DFT results

Th3P4 [I-43d]
functional: r²SCAN
unit-cell volume: 652.7 Å³
number of formula units Z: 4